Q: What does GGA-PBE give for tetragonal Co2YSi2 in #139?
A: The cell volume V is 146.6 Å³ and the number of formula units Z is 2.

Q: What does GGA-PBE give for ScBiFe2O6 in R3 (remark: not the ground state)?
A: The cell volume V (hexagonal axes) is 369.4 Å³ and the number of formula units Z is 3.

Task: estimate the MACE-MPA-0 (machine-learned potential) result for orthorhombic Co2RuNiCu3 in #38.
Answer: cell volume V (28 atoms) 332.8 Å³ and volume per atom 11.89 Å³

Q: What does PET-MAD-S 1.6 (machine-learned potential) give for ST12 Si?
A: The cell volume V is 220.3 Å³ and the number of atoms in the cell is 12.

Task: estimate the GGA-PBEsol result for orthorhombic TiPtSi in #62.
Answer: cell volume V (12 atoms) 174.5 Å³

Task: estimate the HSE result for cubic Cs2CdSnI6 in #225.
Answer: cell volume V (Z = 4) 1831 Å³ and volume per atom 45.77 Å³

Q: What does r2SCAN-L give for cubic Laves phase ZrCo2?
A: The cell volume V is 323.6 Å³ and the number of formula units Z is 8.

Task: estimate the GGA-PBEsol result for tetragonal Ta2Co in #140.
Answer: cell volume V (12 atoms) 180.6 Å³

Q: What does PW91 give for spinel CdAl2S4 in Fd-3m?
A: The cell volume V (Z = 8) is 1112 Å³.

Q: What does GGA-PBE give for tetragonal Al2AsSb in #115?
A: The cell volume V is 107.5 Å³ and the number of formula units Z is 1.

Q: What does HSE give for hexagonal HfNiAs in #194?
A: The cell volume V is 93.28 Å³, the number of atoms in the cell is 6 and the volume per atom is 15.55 Å³.

Q: What does r²SCAN give for Y2SSe2 in Immm?
A: The cell volume V is 279.0 Å³ and the number of formula units Z is 2.

Task: estimate the GGA-PBEsol result for cubic Ni2In in #227.
Answer: cell volume V (Z = 8) 322.4 Å³

Task: estimate the HSE result for orthorhombic ordered Cd0.2Hg0.8Se0.8Te0.2 in #44.
Answer: cell volume V (20 atoms) 611.1 Å³ and volume per atom 30.55 Å³

Task: estimate the r²SCAN result for Lu5Ir2 in C2/c.
Answer: cell volume V (28 atoms) 675.6 Å³

Task: estimate the PET-OMat-S (machine-learned potential) result for rhombohedral MnZn4Se5 in #160.
Answer: cell volume V (hexagonal axes, Z = 3) 721.7 Å³

Task: estimate the r2SCAN+U result for triclinic LiFeV(P2O7)2 in #1.
Answer: cell volume V 255.8 Å³ and number of formula units Z 1

Task: estimate the PET-MAD-S 1.6 (machine-learned potential) result for rhombohedral Sc3GaO6 in #146.
Answer: cell volume V (hexagonal axes) 334.8 Å³, number of formula units Z 3 and volume per atom 11.16 Å³

Q: What does GGA-PBEsol give for rock-salt SnP in #225?
A: The cell volume V (Z = 4) is 167.7 Å³.

Task: estimate the r²SCAN result for ZrTa7C4 in P3m1.
Answer: cell volume V 169.9 Å³ and number of formula units Z 1

Q: What does r²SCAN give for PuFeSi2 in Cmcm?
A: The cell volume V is 270.9 Å³ and the number of atoms in the cell is 16.

Q: What does vdW-DF3-opt2 give for orthorhombic Ni2AgCu4 in #44?
A: The cell volume V (Z = 2) is 168.0 Å³.

Q: What does r²SCAN give for MnFe5Ni4 in Pmmm (remark: doubtful)?
A: The cell volume V is 115.8 Å³, the number of atoms in the cell is 10 and the volume per atom is 11.58 Å³.

Q: What does PET-OMAD-S (machine-learned potential) give for orthorhombic TiGe2 in #62?
A: The cell volume V (Z = 4) is 191.8 Å³.